Calculated properties

Q: What does HSE06 hybrid DFT give for BeMgHgSe3 (Cm)?
A: The average distance from the Mg site to its 4 nearest neighbors is 2.557 angstrom.